DFT results

[DFT-PBEsol] ordered Al₀.₅Ga₁.₅O₃ (Cm): conventional cell volume = 206.9 Å³, number of atoms in the cell = 20
[DFT-r2SCAN] Pd5 Ru1 (C2/m): volume of the unit cell = 176.1 Å³, number of formula units Z = 2, volume per atom = 14.67 Å³
[DFT (LDA)] Mo1 Re1 S2 Te2 (P-6m2): cell volume V = 121.8 Å³, number of formula units Z = 1, volume per atom = 20.30 Å³
[DFT-r2SCAN] Eu1 Hf1 N2 (R-3m): volume of the conventional unit cell (hexagonal axes) = 163.7 Å³, number of atoms in the cell = 12, volume per atom = 13.64 Å³